TlAl$_3$B$_4$O$_{12}$ (C2/c); r2SCAN+rVV10; unit cell volume: 711.2 Å³; number of atoms in the cell: 80; volume per atom: 8.890 Å³
ZnBa$_3$N$_2$O (P4/mmm); DFT (LDA); unit cell volume (7 atoms): 145.0 Å³
ordered Cs$_{0.5}$Na$_{0.5}$O$_4$Br$_{0.5}$Cl$_{0.5}$ (R3m); DFT-PBEsol; unit cell volume (hexagonal axes, 36 atoms): 584.3 Å³
MgCu2SiS2Te2 (Fmm2); DFT (r2SCAN); unit cell volume: 726.4 Å³; number of formula units Z: 4
AgLi$_3$F$_4$ (Pm-3m); optB88-vdW; unit-cell volume (8 atoms): 93.75 Å³; volume per atom: 11.72 Å³
InKSb$_4$ (Pnma); r2SCAN+rVV10; cell volume V: 835.4 Å³; number of formula units Z: 4
VTaSi (Pnma); DFT (r2SCAN); cell volume: 173.6 Å³; number of atoms in the cell: 12; volume per atom: 14.47 Å³
CoRh2Ni (I-4m2); DFT (r2SCAN); conventional cell volume (8 atoms): 101.0 Å³; volume per atom: 12.62 Å³